First-principles data

According to r²SCAN+rVV10, Sr2Nb5O9 [P4/mmm] has a unit-cell volume (16 atoms) of 205.8 Å³. At the DFT (LDA) level, Al3Au4Hf [#123] shows a unit-cell volume (8 atoms) of 130.1 Å³.